Computed values

| Formula | Space group | Case | Functional | Remark | Static permittivity |
|---|---|---|---|---|---|
| Al1 K1 O4 Si1 | I$\bar{4}$ | +2.4% isotropic strain within the (110) plane | DFT (PBEsol) | - | 6.3 |
| Ce1 Cl6 Cs2 | P$\bar{3}$m1 | - | r2SCAN and r2SCAN+rVV10 | - | 6.5 |
| Zn2MnPd2O8 | C2/m | - | r2SCAN, with HSE06's ε∞ | - | 12.9 |
| Ca1 Mo2 O4 | Pnma | - | r2SCAN+U and HSE06 | - | 12.4 |
| MgCdSi2Sb3P | P1 | - | r2SCAN meta-GGA | doubtful | 13.8 |
| Ca2 Ga1 In1 S5 | Cmc2$_{1}$ | - | r2SCAN meta-GGA | - | 16.8 |
| Ge1 I2 La2 | R$\bar{3}$m | - | r2SCAN and r2SCAN+rVV10 | - | 25.7 |